At the r2SCAN+rVV10 level, TiLi₃KSe₄ (P4̄3m, No. 215) shows a unit cell volume (Z = 1) of 254.4 Å³. At the DFT (PBE) level, Nb₂CrSe₄ (C2/m, No. 12) shows a unit cell volume of 276.6 Å³ and a number of atoms in the cell of 14. At the PET-OMAD-S (machine-learned potential) level, Zn₃LaSi₂ (P6/mmm, No. 191) shows a unit-cell volume of 105.2 Å³, a number of formula units Z of 1 and a volume per atom of 17.53 Å³. According to rMS-RPBEl, Y₃O₄Br (P4/mmm, No. 123) has a unit cell volume of 143.4 Å³ and a number of formula units Z of 1. According to PET-MAD-S 1.6 (machine-learned potential), Cu₄Au₃Rh (C2/m, No. 12) has a unit-cell volume (Z = 2) of 225.7 Å³ and a volume per atom of 14.11 Å³. According to PW91, tetragonal lanthanum oxychloride (P4/nmm, No. 129) has a volume of the conventional unit cell (Z = 2) of 119.6 Å³ and a volume per atom of 19.94 Å³. At the OFR2 level, Zr₃C₂N (P3̄m1, No. 164) shows a unit cell volume of 75.71 Å³ and a number of formula units Z of 1. At the DFT (PBEsol) level, AgScS₂O₈ (C2/m, No. 12) shows a cell volume (Z = 2) of 339.7 Å³.